Calculations on Cs2AgZn(SCN)5 in Pmn21, no. 31 with hybrid DFT (HSE06) yield a computed VBM–CBM gap of 4.17 eV. Calculations on SmRu2P2 in I4/mmm, no. 139 with DFT (r2SCAN) yield a bulk modulus B0 of 153 GPa.